| Crystal | Symmetry | Case | Functional | Remark | Result |
|---|---|---|---|---|---|
| Ba2InHfO6 | Fm-3m | - | HSE06 | - | calculated band gap in one spin channel 6.52 eV |
| film of orthorhombic Ca3GeO (110) on hexagonal WSe2 (0001) | - | - | r2SCAN+rVV10 | - | separation work 0.56 J/m2; shortest film–substrate distance 3.07 Å; dipole potential step across the interface -1.18 eV |
| MgCd2S3 | P3m1 | -3% biaxial strain in the (0001) plane | HLE16 | - | mean high-frequency relative permittivity 3.941; static refractive index n(0) averaged over directions 1.985 |
| MgO | Fm-3m, no. 225 | migration of the C_O–V_O pair, rock-salt, q = 0, unpaired electrons: 2 | r²SCAN | If the spin changes on the way, to 0 unpaired electrons, the barrier in r2SCAN could be as low as 3.45 eV; If the spin changes on the way, to 0 unpaired electrons, the barrier in HSE06 could be as low as 3.22 eV | 3D migration energy barrier Em 3.98 eV; highest transition-state energy among solute hops 3.19 eV |
| Pt(001) on YF3(111) (β-YF3 structure) | - | - | r2SCAN+rVV10 | this method failed a lab check: a work of adhesion's change between two substrates | ideal work of separation (W_sep) 0.61 J/m2; work of adhesion Wad (at most 2γ_metal) 0.61 J/m2; wetting angle 139 deg |
| MgMnCo4Au2N2 | I4/mmm | - | PBEsol | - | average DOS within approximately ±0.2 eV of the Fermi level 0.828 states/eV per atom; spin polarisation of the electronic states near the Fermi level -39.09 %; GH 87.26 GPa; Young's modulus (Voigt–Reuss–Hill average) 228.4 GPa; elastic stiffness c11 369.6 GPa; elastic stiffness c12 148.4 GPa |
| MnCu2Te2 | P-3m1, no. 164 | - | r²SCAN | - | magnetization M 0.00 μ_B/atom |
| amorphous Ge14As10Te29.6S46.4 (at.%) | - | - | a learned potential | - | density ρ 3.796 g/cm³; total atomic number density 32.498 atoms/nm³; mean coordination number 2.435 |